Simulation summary

r²SCAN gives BiGaPt5 (P4/mmm) a mean atomic volume of 17 A^3/atom.
r²SCAN predicts that Os4W (Cmcm) has a shear modulus μ of 238 GPa and an E of 596 GPa.